formula; space group; theory; remark; result
MnPbTeO₆; P312; DFT (r2SCAN); not the ground state; "volume of the conventional unit cell (Z = 1) 122.4 Å³; volume per atom 13.61 Å³"
CaNi; R-3m; DFT (r2SCAN); -; "cell volume (hexagonal axes, Z = 6) 296.2 Å³; volume per atom 24.68 Å³"
LiBiO₃; R-3; DFT (r2SCAN); -; unit cell volume (hexagonal axes, 30 atoms) 372.9 Å³
Ag4CuNCl2; Immm; PET-OMat-S (machine-learned potential); -; cell volume (Z = 2) 326.7 Å³
Cs₄La₃USe₈; R-3m; r²SCAN+rVV10; -; "volume of the conventional unit cell (hexagonal axes, Z = 3) 1699 Å³; volume per atom 35.39 Å³"
Ru₂Al₃; I4/mmm; DFT (LDA); -; conventional cell volume (10 atoms) 132.5 Å³
TiW4Ru5; P4/mmm; DFT-PBEsol; -; unit cell volume (Z = 1) 144.8 Å³
Sr2Pb2EuCu3O8; P4/mmm; DFT (r2SCAN); -; unit cell volume (Z = 1) 230.7 Å³
Ag2CdSiS4; I-42m; r²SCAN+rVV10; -; unit cell volume (Z = 2) 351.0 Å³
NSe₂O; P-1; rVV10; -; cell volume (16 atoms) 309.8 Å³
Cu₂AgSn; P-6m2; r²SCAN+rVV10+SOC; -; unit-cell volume (4 atoms) 69.71 Å³
Zr₃Cu₄Sn₆; I4/mmm; DFT (r2SCAN); -; volume of the unit cell (Z = 2) 509.1 Å³